## ordered AlSb0.5As0.5 (space group I-42d, No. 122), Al vacancy, in the growth that favours it most
r2SCAN+rVV10 with HSE06 band edges results
remark: further charges may be stable
energy of formation for net charge +1 with the electron chemical potential at the VBM: 2.83 eV
energy of formation for net charge 0 with the electron chemical potential at the VBM: 3.32 eV
energy of formation for net charge -1 with the electron chemical potential at the VBM: 3.82 eV
energy of formation for net charge -2 with the electron chemical potential at the VBM: 4.54 eV
energy of formation for net charge -3 with the electron chemical potential at the VBM: 5.94 eV

## DyAsSe (space group Pnma, No. 62)
DFT (r2SCAN) results
reflectivity for light of wavelength 450 nm: 33 %
reflectivity for light of wavelength 550 nm: 44 %
reflectivity for light of wavelength 633 nm: 48 %
reflectivity for light of wavelength 650 nm: 48 %

## TaCoGe (space group Pnma, No. 62)
DFT (r2SCAN) results
L* value: 77
a* value: 0.00
CIELAB b*: 1
chroma C*: 1

## Rb2Mn2(SO4)3 langbeinite
r2SCAN+U results
shear modulus G: 29.2 GPa
E-modulus: 73.4 GPa
Poisson ratio: 0.26
mass per unit volume: 3.53 g/cm3
modulus of hydrostatic compression: 50.3 GPa
universal elastic anisotropy index: 0.05
experiment: density = 3.542 g/cm³ (langbeinite, X-ray density)

## ordered Ba0.5Ca0.5Te2 (space group P4/nbm, No. 125)
hybrid DFT (HSE06) results
enthalpy of formation: -1.29 eV atom⁻¹

## Li2SrMg2 (space group R-3m, No. 166)
DFT (r2SCAN) results
root-mean-square band velocity at EF: 6.31 10⁵ m/s
plasma frequency ωp along a: 4.86 eV
ωp,b: 4.86 eV
plasma frequency along the c axis: 3.50 eV

## PbTi2O5 (space group Pmmn, No. 59)
DFT (r2SCAN) results
orientationally averaged clamped-ion permittivity: 4.80
average static dielectric constant: 27.7
average polar phonon energy: 50 meV
average phonon energy: 44 meV

## Ga7AlP8 (space group F-43m), Mg on Ga's site, site 24g at 0.0 0.25 0.25
hybrid DFT (HSE06) results
(0/1-) charge transition level above the VBM: 0.07 eV
(0/1-) charge transition level below the CBM: 2.20 eV

## Zr7O11N2 (space group P1, No. 1)
G0W0 with spin-orbit coupling results
calculated energy gap: 4.80 eV

## Sr2CuAuAs2 (space group P-6m2, No. 187)
hybrid DFT (HSE06) results
calculated energy gap including spin-orbit interaction: 0.00 eV

## AuCuGa2Te2Se2 (space group C2, No. 5)
hybrid DFT (HSE06) results
average volume per atom: 25.9 Å³/atom

## LiFeInF6 (space group P4_2nm, No. 102)
r2SCAN+U results
Vzz(In): 5.72 ×10²¹ V/m²
ηQ(In): 0.08
In quadrupolar coupling magnitude: 107 MHz
maximum indium nuclear quadrupole resonance (NQR) frequency: 17.8 MHz

## Cd0.375Mg0.625Se/MgS on Hg0.25Zn0.75Se(001)
HSE06 + SOC results
conduction band offset of MgS with respect to Cd0.375Mg0.625Se: 0.753 eV
valence band offset of Cd0.375Mg0.625Se with respect to MgS: 1.118 eV
calculated band gap of Cd0.375Mg0.625Se: 2.510 eV
calculated band gap of MgS: 4.382 eV

## GeH on ZrNCl
HSE06 with r2SCAN's spin-orbit shift results
calculated band gap of ZrNCl: 2.88 eV
calculated band gap of GeH: 1.95 eV

## BaIrH5 (space group Pna2_1, No. 33)
DFT (r2SCAN) results
electron mass parallel to the c-axis: 0.58 m_e
electron m* (∥ b): 1.4 m_e
conduction-band effective mass along a: 4.5 m_e

## Rb3ErY2Se6 (space group C2/m, No. 12)
r2SCAN+rVV10 results
remark: 4f levels left out
E_hull: 0.0 meV per atom
mass per unit volume: 4.97 g/cm3